Simulation summary

Compound & Space group & Theory & Remark & Bulk modulus B0 [GPa] & lab value \\
\hline
Li3Ho5S8 & R-3m & r2SCAN & - & 70 & - \\
BaZn3Sn4O12 & Im-3 & r2SCAN & - & 188 & - \\
Ta15Co & Cmmm & PBEsol & - & 208 & - \\
Y2BeSi3 & P6/mmm & r2SCAN & - & 100 & - \\
Cr5Te4 & I4/m & MACE-MPA-0 (machine-learned potential) & - & 47 & - \\
K6CdBr8 & Fm-3m & r²SCAN+rVV10 & - & 16 & - \\
MnGeTe4 & P2/m & r²SCAN+rVV10 & - & 33 & - \\
La3ZrSb5 & P63/mcm & r²SCAN+rVV10 & - & 66 & - \\
WFeP & Pnma & PBEsol & - & 315 & - \\
CaGa2MoO6 & C2/c & r²SCAN+U & - & 158 & - \\
Ga2Al5Sb7 & R3m & PBEsol & - & 53 & - \\
Nb6GaBi & Pm-3 & PET-MAD-S 1.6 (machine-learned potential) & doubtful: the cell is unstable against strain in DFT & 145 & - \\
GeP4 & P21/c & r2SCAN & - & 42 & - \\
CaCu2In & Pmma & SevenNet-l3i5 (machine-learned potential) & - & 59 & - \\
stishovite (SiO2) & P42/mnm & PET-OMAD-S (machine-learned potential) & - & 281 & bulk modulus = 306 GPa (stishovite, 300 K) \\
Ba2IrCuGa6 & R-3m & r2SCAN & - & 71 & - \\